First-principles data

N on O's site in Ca4Al2Si2O11 (C2) (site 4c at 0.02 0.79 0.75) was studied in DFT-HSE06, where its (+/0) level relative to the valence band maximum equals 0.66 eV, its (+/0) level's depth below the conduction band minimum equals 5.91 eV, its (0/-) level relative to the valence band maximum equals 1.68 eV and its (0/-) level's depth below the conduction band minimum equals 4.89 eV.
Fe on In's site in AgInTeSe (Cc) was studied in r2SCAN+rVV10 with HSE06 band edges, where its (0/-) level relative to the valence band maximum equals 0.77 eV and its (0/-) level's depth below the conduction band minimum equals 0.15 eV.